Calculated properties

We ran r2SCAN+rVV10 on GaIn₃Se₂S₂ (space group R3m) and found that its unit cell volume (hexagonal axes) is 638.6 Å³, its number of formula units Z is 3 and its volume per atom is 26.61 Å³.